DFT (r2SCAN) predicts that Ga4AlN2As3 (R3m) has a cell volume (hexagonal axes, Z = 3) of 530.7 Å³.
DFT (r2SCAN) predicts that HfNiPdSn (F-43m) has a volume of the conventional unit cell of 263.4 Å³ and a number of formula units Z of 4.
r2SCAN+D3(BJ) predicts that TeO2 (C2/c) has a unit cell volume (Z = 4) of 183.8 Å³.
DFT (r2SCAN) gives SrTeSe2 (P4mm) a unit cell volume (Z = 1) of 117.6 Å³.
DFT (PBEsol) predicts that Sc3Y2Ga2N7 (R3m) has a cell volume (hexagonal axes, 42 atoms) of 484.9 Å³ and a volume per atom of 11.54 Å³.
revPBE gives spinel zirconium(IV) nitride a cell volume of 773.2 Å³ and a number of atoms in the cell of 56.
DFT (r2SCAN) gives Ta2O3Br4 (I4_132) a unit cell volume of 1209 Å³, a number of atoms in the cell of 36 and a volume per atom of 33.59 Å³.
SevenNet-l3i5 (machine-learned potential) predicts that Cs2LiAlH6 (Fm-3m) has a volume of the conventional unit cell of 606.1 Å³ and a number of formula units Z of 4.
DFT (r2SCAN) gives ZrNbCAs (P3m1) a cell volume V of 244.8 Å³ and a number of atoms in the cell of 16.
DFT (PBEsol) predicts that Y2InSe (R-3m) has a cell volume V (hexagonal axes, 12 atoms) of 307.3 Å³ and a volume per atom of 25.61 Å³.
DFT (r2SCAN) gives TaN (Pm-3m) a unit cell volume of 75.68 Å³ and a number of atoms in the cell of 6.
optB86b-vdW gives cubic double perovskite barium zinc tungstate a unit cell volume of 537.2 Å³ and a number of formula units Z of 4.
DFT (PBEsol) gives TiRhBi (F-43m) a cell volume V of 237.6 Å³, a number of atoms in the cell of 12 and a volume per atom of 19.80 Å³.
DFT (r2SCAN) predicts that IrRuO3 (Pm-3m) has a volume of the unit cell (Z = 1) of 58.50 Å³.
r2SCAN+SOC predicts that AgAl5 (P-3m1) has a unit cell volume of 96.87 Å³ and a number of atoms in the cell of 6.
r2SCAN+U predicts that FeAlF5 (Immm) has a cell volume V (Z = 2) of 165.3 Å³.